DFT results

compound, symmetry, case, theory, result
spinel In2CdO4, -, +2.4% biaxial strain in the (111) plane, MACE-MPA-0 (machine-learned potential), lowest optical phonon at the zone centre (negative if imaginary) 76.34 cm⁻¹
AlGaScN3, #44, -1.5% uniaxial strain along [010], PBEsol, lowest optical phonon at the zone centre (negative if imaginary) 154.4 cm⁻¹; mean lattice thermal conductivity at 300 K 8.998 W/(m K); mean lattice thermal conductivity at 300 K with a single isotope of each element 9.018 W/(m K)